## V2CrCoIr2Al2 [P-4m2]
r²SCAN results
resistivity times mean free path along worst axis: 33.7 ×10⁻¹⁶ Ω m²
spin polarisation of current: 100 %

## Zr2TiNbN [P4/mmm]
r²SCAN results
resistivity times mean free path along worst axis: 13.0 ×10⁻¹⁶ Ω m²

## FeBe12 [I4/mmm]
r²SCAN results
resistivity times mean free path along worst axis: 34.3 ×10⁻¹⁶ Ω m²

## CrRhTaO6 [P42nm]
r2SCAN+U results
resistivity times mean free path along worst axis: 601 ×10⁻¹⁶ Ω m²
spin polarisation of current: 100 %

## Ni3Cu [Cmmm]
r²SCAN results
resistivity times mean free path along worst axis: 6.98 ×10⁻¹⁶ Ω m²
spin polarisation of current: 36 %

## MnRu2Ir5 [I4/mmm]
r²SCAN results
resistivity times mean free path along worst axis: 13.7 ×10⁻¹⁶ Ω m²
spin polarisation of current: 23 %

## LaPdCuGa2 [I-4m2]
r²SCAN results
resistivity times mean free path along worst axis: 11.0 ×10⁻¹⁶ Ω m²

## RhPt6Ga [Fmmm]
r²SCAN results
resistivity times mean free path along worst axis: 9.74 ×10⁻¹⁶ Ω m²
spin polarisation of current: 4 %

## La2Rh2Ga3 [C2/m]
r²SCAN results
resistivity times mean free path along worst axis: 22.5 ×10⁻¹⁶ Ω m²

## Y2Au2GeSi [P-6m2]
r²SCAN results
resistivity times mean free path along worst axis: 30.4 ×10⁻¹⁶ Ω m²

## Sc8P3NS3 [R-3m]
r²SCAN results
resistivity times mean free path along worst axis: 23.3 ×10⁻¹⁶ Ω m²

## NbRuSn [P-62m]
r²SCAN results
resistivity times mean free path along worst axis: 44.8 ×10⁻¹⁶ Ω m²

## Ag4InGa4 [P42/nmc]
r²SCAN results
resistivity times mean free path along worst axis: 19.6 ×10⁻¹⁶ Ω m²

## Na3CoMn3S8 [R-3m]
r²SCAN results
resistivity times mean free path along worst axis: 143 ×10⁻¹⁶ Ω m²
spin polarisation of current: 31 %

## Cu5Zn4Al [P4/mmm]
r²SCAN results
resistivity times mean free path along worst axis: 10.1 ×10⁻¹⁶ Ω m²

## SrLa5Al3 [P63/mcm]
r²SCAN results
resistivity times mean free path along worst axis: 40.9 ×10⁻¹⁶ Ω m²